Calculated properties

formula & symmetry & method & remark & net magnetic moment μ [μB/atom] \\
\hline
C$_{14}$H$_{18}$CuMo$_{4}$N$_{10}$O$_{13}$ & P-1 & r2SCAN+rVV10 & - & 0.02 \\
SmBiS3 & P21/m & r2SCAN+rVV10 & 4f moments left out & 0.00 \\
Mn$_{3}$Pd$_{9}$Ga$_{3}$Al & P4/mmm & r2SCAN & the magnetic order is undecided & 0.84 \\
PtRuCuAl & P4$_{2}$/mmc & r2SCAN & - & 0.24 \\
V$_{5}$C$_{2}$ & C2/c & r2SCAN & - & 0.00 \\
Fe14CoIr & Cmmm & r2SCAN & - & 2.52 \\
WMo$_{2}$GaSi$_{5}$ & C2 & r2SCAN & - & 0.00 \\
Nb2Mn3Si & R-3m & PBEsol & - & 0.45 \\